DFT results

compound	space group	method	average electron effective mass [m0]
MgGeO3	R32, rhombohedral	hybrid DFT (HSE06)	0.33